Computed values

## Li3 Mn1 O7 Sn2 [No. 15]
r²SCAN+U results
net moment: 0.00 μB/formula unit